First-principles data

DFT-PBEsol gives La3Cu4Al2In2 in Fmm2 a unit-cell volume (44 atoms) of 928.9 Å³.